First-principles data

Q: What does r2SCAN give for CuBi with Ni on 6 of 12 Cu sites?
A: The volume change on forming from the elements is -10.9 %, the heat of formation is 0.0466 eV/atom and the energy above competing phases is 0.047 eV/atom.

Q: What does r2SCAN give for PdAl with 1 of 12 Pd atoms replaced by Au and 2 of 12 Al atoms by Sn?
A: The volume change on forming from the elements is -7.96 %, the heat of formation is -0.7994 eV/atom and the energy above competing phases is 0.0426 eV/atom.

Task: estimate the r2SCAN result for bulk NiZn.
Answer: volume change on forming from the elements -7.31 %, heat of formation -48.96 kJ/mol, energy above competing phases -29.92 kJ/mol, Young's modulus 187.400 GPa, bulk modulus 169.9 GPa and shear modulus 71.2 GPa

Task: estimate the r2SCAN result for PdSn3 with Pt on 4 of 8 Pd sites and Pb on 12 of 24 Sn sites.
Answer: volume change on forming from the elements -4.37 %, heat of formation -0.275 eV/atom and energy above competing phases 0.065 eV/atom

Task: estimate the r2SCAN result for CuSn with 2 of 10 Cu atoms replaced by Pd and 2 of 10 Sn atoms by Ga.
Answer: volume change on forming from the elements -4.00 %, heat of formation -0.140 eV/atom and energy above competing phases 0.042 eV/atom

Q: What does r2SCAN give for bulk CuSn?
A: The volume change on forming from the elements is -4.72 %, the heat of formation is -10.00 kJ/mol, the energy above competing phases is -3.2 kJ/mol, the Young's modulus is 108 GPa, the bulk modulus is 89 GPa and the shear modulus is 42 GPa.

Q: What does r2SCAN give for Ag3Sn with Pt on 4 of 18 Ag sites and Sb on 1 of 6 Sn sites (remark: it fails the test of stability)?
A: The volume change on forming from the elements is -6.53 %, the heat of formation is -0.118 eV/atom and the energy above competing phases is 0.12 eV/atom.

Task: estimate the r2SCAN result for Cu9Al4.
Answer: volume change on forming from the elements -3.79 %, heat of formation -289 kJ/mol and energy above competing phases -25 kJ/mol

Q: What does r2SCAN give for Au$_{10}$In$_3$ in which lead replaces 2 of 6 indium atoms?
A: The volume change on forming from the elements is -3.93 %, the heat of formation is -0.0841 eV/atom and the energy above competing phases is 0.018 eV/atom.

Task: estimate the r2SCAN result for Ni$_2$Al$_3$ in which cobalt replaces 3 of 8 nickel atoms.
Answer: volume change on forming from the elements -2.32 %, heat of formation -0.542 eV/atom and energy above competing phases 0.039 eV/atom

Q: What does r2SCAN give for Cu$_{11}$Sb$_3$ with 10 of 22 Cu atoms replaced by Au and 3 of 6 Sb atoms by Zn?
A: The volume change on forming from the elements is -4.80 %, the heat of formation is -0.0184 eV/atom and the energy above competing phases is 0.066 eV/atom.

Task: estimate the r2SCAN result for NiAl with 1 of 10 Ni atoms replaced by Co and 3 of 10 Al atoms by In (remark: it fails the test of stability).
Answer: volume change on forming from the elements -13.3 %, heat of formation -0.452 eV/atom and energy above competing phases 0.077 eV/atom